Calculated properties

According to LDA, CaPdCuGa2 (#119) has a cell volume of 172.2 Å³ and a number of atoms in the cell of 10.

According to r2SCAN+U, CaPbCoF6 (P-31c) has a cell volume (18 atoms) of 284.4 Å³.

At the r2SCAN level, BaSr5Nb36O96 (#5) shows a cell volume of 3588 Å³, a number of formula units Z of 2 and a volume per atom of 13.00 Å³.

At the HSE03 level, KCuO (#63) shows a cell volume of 264.2 Å³ and a number of atoms in the cell of 12.

At the r2SCAN level, Ba6La2Al4O15 (P2/c) shows a cell volume of 895.9 Å³ and a number of formula units Z of 2.

At the SCAN+rVV10 level, Be2TeO (#115) shows a cell volume (4 atoms) of 53.60 Å³.

According to r2SCAN, TlCu2O2 (Imma) has a cell volume of 300.4 Å³, a number of atoms in the cell of 20 and a volume per atom of 15.02 Å³.

At the SevenNet-0 (machine-learned potential) level, Mg3Hg2S2Te3 (#8) shows a cell volume of 615.0 Å³ and a number of formula units Z of 2.

According to r2SCAN+rVV10, Zn2(NH3)Se2 (#31) has a cell volume (Z = 2) of 244.2 Å³.

At the rev-vdW-DF2 level, Nb2CS2 (#166) shows a cell volume (hexagonal axes) of 236.5 Å³, a number of atoms in the cell of 15 and a volume per atom of 15.77 Å³.

According to rVV10, PdNb2Te6 (C2/m) has a cell volume (18 atoms) of 508.2 Å³ and a volume per atom of 28.24 Å³.

According to PET-OMATPES (a learned potential that was trained on r2SCAN), at its own relaxed structure and not DFT's, cubic Laves phase HfV2 (remark: in space group I4_1/amd) has a cell volume of 398.2 Å³ and a number of atoms in the cell of 24.

According to r2SCAN, Y3ZrO6 (R-3) has a cell volume (hexagonal axes) of 868.8 Å³ and a number of formula units Z of 6.

At the r2SCAN level, niggliite (PtSn) shows a cell volume (4 atoms) of 81.16 Å³.

According to PET-OMat-S (machine-learned potential), Ni6Co2CuIn6 (#148) has a cell volume (hexagonal axes, Z = 3) of 726.2 Å³.

At the PBEsol level, CsCl-type RbBr (Pm-3m) shows a cell volume (Z = 1) of 67.53 Å³.

At the HSE06+D3 level, Ag2SnSeS2 (#36) shows a cell volume of 590.2 Å³, a number of formula units Z of 4 and a volume per atom of 24.59 Å³.

At the PET-OMAD-S (machine-learned potential) level, BaGa2S2Se2 (#66) shows a cell volume (Z = 4) of 749.9 Å³.

According to LDA, LiRu3Al4 (#47) has a cell volume (Z = 1) of 104.1 Å³.

According to r2SCAN, Y2Cu2SnSi (#156) has a cell volume of 119.3 Å³, a number of formula units Z of 1 and a volume per atom of 19.88 Å³.

At the r2SCAN level, YOI (yttrium oxyiodide) (#129) shows a cell volume (6 atoms) of 147.9 Å³ and a volume per atom of 24.65 Å³.

According to PET-OMat-S (machine-learned potential), AgCd2GaSe4 (#82) has a cell volume (16 atoms) of 444.9 Å³.

According to PBE, rock-salt cesium fluoride has a cell volume of 228.8 Å³ and a number of formula units Z of 4.

According to r2SCAN+rVV10, BaIr2Si2 (#14) has a cell volume of 407.4 Å³, a number of formula units Z of 4 and a volume per atom of 20.37 Å³.